Simulation summary

ZrC (space group P63/mmc) by PBE → unit cell volume (Z = 2) 55.23 Å³, volume per atom 13.81 Å³
rhombohedral Li$_{2}$Mg$_{2}$NP (space group R3m) by PBEsol → unit cell volume (hexagonal axes) 249.2 Å³, number of formula units Z 3, volume per atom 13.84 Å³